Simulation summary

formula & symmetry & system & theory & density of states within about 0.2 eV of the Fermi level [states/eV per atom] & mean Fermi velocity [10⁵ m/s] & Drude plasma energy (mean over directions) [eV] & resistivity times mean free path, ρλ (mean over directions) [10⁻¹⁶ Ω m²] \\
\hline
ScPtCuIn & F-43m & on the lattice of ScPtPdIn & DFT (PBEsol) & 0.522 & 5.633 & 5.159 & 11.09 \\